Computed values

| crystal | space group | theory | result |
|---|---|---|---|
| orthorhombic Pt5SnZn2 | Pbam, no. 55 | DFT-r2SCAN | intraband plasma frequency 2.88 eV; root-mean-square Fermi velocity 5.45 ×10⁵ m/s; ρ·λ 34.3 ×10⁻¹⁶ Ω m²; ω_p,min 2.68 eV; max. plasma freq. 3.17 eV; ρ_0λ along the best axis 28.8 ×10⁻¹⁶ Ω m² |
| tetragonal Ca3Ga4Sc | P4/mmm, no. 123 | DFT-r2SCAN | intraband plasma frequency 4.82 eV; root-mean-square Fermi velocity 6.48 ×10⁵ m/s; ρ·λ 15.2 ×10⁻¹⁶ Ω m²; ω_p,min 3.86 eV; max. plasma freq. 5.23 eV; ρ_0λ along the best axis 13.3 ×10⁻¹⁶ Ω m² |
| monoclinic AgAl | P2_1/m, no. 11 | DFT-r2SCAN | intraband plasma frequency 5.75 eV; root-mean-square Fermi velocity 9.86 ×10⁵ m/s; ρ·λ 15.6 ×10⁻¹⁶ Ω m²; ω_p,min 5.24 eV; max. plasma freq. 6.15 eV; ρ_0λ along the best axis 13.9 ×10⁻¹⁶ Ω m² |
| trigonal Ru2Sc3Zn | P-3m1, no. 164 | DFT-r2SCAN | intraband plasma frequency 3.48 eV; root-mean-square Fermi velocity 4.45 ×10⁵ m/s; ρ·λ 18.8 ×10⁻¹⁶ Ω m²; ω_p,min 3.00 eV; max. plasma freq. 3.69 eV; ρ_0λ along the best axis 16.7 ×10⁻¹⁶ Ω m² |
| LaRhPdSnAs | P4/nmm | DFT-r2SCAN | intraband plasma frequency 4.32 eV; root-mean-square Fermi velocity 5.66 ×10⁵ m/s; ρ·λ 15.8 ×10⁻¹⁶ Ω m²; ω_p,min 3.22 eV; max. plasma freq. 4.78 eV; ρ_0λ along the best axis 12.8 ×10⁻¹⁶ Ω m² |
| RhCu2Zn | I-4m2 | DFT-r2SCAN | intraband plasma frequency 5.85 eV; root-mean-square Fermi velocity 6.88 ×10⁵ m/s; ρ·λ 9.98 ×10⁻¹⁶ Ω m²; ω_p,min 5.40 eV; max. plasma freq. 6.66 eV; ρ_0λ along the best axis 7.63 ×10⁻¹⁶ Ω m² |
| cubic HgHo | Pm-3m, no. 221 | DFT-r2SCAN | intraband plasma frequency 4.93 eV; root-mean-square Fermi velocity 5.97 ×10⁵ m/s; ρ·λ 12.6 ×10⁻¹⁶ Ω m² |
| orthorhombic CaN5Zr4 | Immm, no. 71 | DFT-r2SCAN | intraband plasma frequency 5.75 eV; root-mean-square Fermi velocity 7.80 ×10⁵ m/s; ρ·λ 12.1 ×10⁻¹⁶ Ω m²; ω_p,min 4.46 eV; max. plasma freq. 6.62 eV; ρ_0λ along the best axis 9.80 ×10⁻¹⁶ Ω m² |
| La8Ir3Pt2 | P-1 | DFT-r2SCAN | intraband plasma frequency 1.98 eV; root-mean-square Fermi velocity 2.45 ×10⁵ m/s; ρ·λ 33.1 ×10⁻¹⁶ Ω m²; ω_p,min 1.87 eV; max. plasma freq. 2.03 eV; ρ_0λ along the best axis 30.4 ×10⁻¹⁶ Ω m² |
| Ca5Al2Sb | I4/mcm | DFT-r2SCAN | intraband plasma frequency 1.67 eV; root-mean-square Fermi velocity 2.57 ×10⁵ m/s; ρ·λ 50.3 ×10⁻¹⁶ Ω m²; ω_p,min 1.65 eV; max. plasma freq. 1.70 eV; ρ_0λ along the best axis 50.1 ×10⁻¹⁶ Ω m² |
| BaCoZn2Ga | P4/mmm | DFT-r2SCAN | intraband plasma frequency 1.80 eV; root-mean-square Fermi velocity 3.15 ×10⁵ m/s; ρ·λ 58.3 ×10⁻¹⁶ Ω m²; ω_p,min 1.72 eV; max. plasma freq. 1.94 eV; ρ_0λ along the best axis 49.2 ×10⁻¹⁶ Ω m² |
| Ag6Ga5Al | C2/m | DFT-r2SCAN | intraband plasma frequency 8.00 eV; root-mean-square Fermi velocity 11.5 ×10⁵ m/s; ρ·λ 9.20 ×10⁻¹⁶ Ω m²; ω_p,min 6.89 eV; max. plasma freq. 8.51 eV; ρ_0λ along the best axis 7.87 ×10⁻¹⁶ Ω m² |
| orthorhombic RuSiY | Pnma, no. 62 | DFT-r2SCAN | intraband plasma frequency 2.97 eV; root-mean-square Fermi velocity 2.77 ×10⁵ m/s; ρ·λ 16.9 ×10⁻¹⁶ Ω m²; ω_p,min 2.02 eV; max. plasma freq. 3.81 eV; ρ_0λ along the best axis 11.4 ×10⁻¹⁶ Ω m² |
| tetragonal AlMgPd6 | P4/mmm, no. 123 | DFT-r2SCAN | intraband plasma frequency 5.23 eV; root-mean-square Fermi velocity 4.34 ×10⁵ m/s; ρ·λ 9.59 ×10⁻¹⁶ Ω m²; ω_p,min 5.15 eV; max. plasma freq. 5.40 eV; ρ_0λ along the best axis 9.28 ×10⁻¹⁶ Ω m² |
| orthorhombic Ga4Zr3 | Cmcm, no. 63 | DFT-r2SCAN | intraband plasma frequency 3.24 eV; root-mean-square Fermi velocity 3.94 ×10⁵ m/s; ρ·λ 19.4 ×10⁻¹⁶ Ω m²; ω_p,min 3.16 eV; max. plasma freq. 3.38 eV; ρ_0λ along the best axis 17.7 ×10⁻¹⁶ Ω m² |
| tetragonal Au2Pd4Y | I4/mmm, no. 139 | DFT-r2SCAN | intraband plasma frequency 4.22 eV; root-mean-square Fermi velocity 5.96 ×10⁵ m/s; ρ·λ 17.8 ×10⁻¹⁶ Ω m²; ω_p,min 3.94 eV; max. plasma freq. 4.72 eV; ρ_0λ along the best axis 14.6 ×10⁻¹⁶ Ω m² |
| tetragonal BaIn2Sr2 | P4/mbm, no. 127 | DFT-r2SCAN | intraband plasma frequency 2.73 eV; root-mean-square Fermi velocity 3.89 ×10⁵ m/s; ρ·λ 27.9 ×10⁻¹⁶ Ω m²; ω_p,min 2.16 eV; max. plasma freq. 3.61 eV; ρ_0λ along the best axis 17.6 ×10⁻¹⁶ Ω m² |
| monoclinic Ba8IrPt2 | C2/m, no. 12 | DFT-r2SCAN | intraband plasma frequency 2.25 eV; root-mean-square Fermi velocity 3.76 ×10⁵ m/s; ρ·λ 37.9 ×10⁻¹⁶ Ω m²; ω_p,min 2.04 eV; max. plasma freq. 2.57 eV; ρ_0λ along the best axis 28.0 ×10⁻¹⁶ Ω m² |
| tetragonal MgPt3Sn4Sr2 | P-4m2, no. 115 | DFT-r2SCAN | intraband plasma frequency 4.73 eV; root-mean-square Fermi velocity 6.85 ×10⁵ m/s; ρ·λ 15.7 ×10⁻¹⁶ Ω m²; ω_p,min 4.03 eV; max. plasma freq. 5.05 eV; ρ_0λ along the best axis 13.6 ×10⁻¹⁶ Ω m² |
| monoclinic CoCuKSe3 | P2_1/m, no. 11 | DFT-r2SCAN | intraband plasma frequency 1.82 eV; root-mean-square Fermi velocity 2.26 ×10⁵ m/s; ρ·λ 36.7 ×10⁻¹⁶ Ω m²; ω_p,min 0.41 eV; max. plasma freq. 2.72 eV; ρ_0λ along the best axis 18.0 ×10⁻¹⁶ Ω m² |
| tetragonal Al5LaRu | P4/mmm, no. 123 | DFT-r2SCAN | intraband plasma frequency 4.55 eV; root-mean-square Fermi velocity 6.80 ×10⁵ m/s; ρ·λ 16.5 ×10⁻¹⁶ Ω m²; ω_p,min 3.69 eV; max. plasma freq. 4.92 eV; ρ_0λ along the best axis 14.0 ×10⁻¹⁶ Ω m² |
| Mg2NbGa4 | I4/mmm | DFT-r2SCAN | intraband plasma frequency 5.24 eV; root-mean-square Fermi velocity 7.24 ×10⁵ m/s; ρ·λ 13.7 ×10⁻¹⁶ Ω m²; ω_p,min 4.54 eV; max. plasma freq. 5.56 eV; ρ_0λ along the best axis 12.6 ×10⁻¹⁶ Ω m² |
| tetragonal CaLaP2Pd5 | P4/mmm, no. 123 | DFT-r2SCAN | intraband plasma frequency 3.14 eV; root-mean-square Fermi velocity 6.10 ×10⁵ m/s; ρ·λ 31.2 ×10⁻¹⁶ Ω m²; ω_p,min 2.27 eV; max. plasma freq. 3.49 eV; ρ_0λ along the best axis 25.6 ×10⁻¹⁶ Ω m² |
| tetragonal GeTiV | I4/mmm, no. 139 | DFT-r2SCAN | intraband plasma frequency 3.34 eV; root-mean-square Fermi velocity 3.82 ×10⁵ m/s; ρ·λ 17.5 ×10⁻¹⁶ Ω m²; ω_p,min 2.52 eV; max. plasma freq. 3.68 eV; ρ_0λ along the best axis 14.8 ×10⁻¹⁶ Ω m² |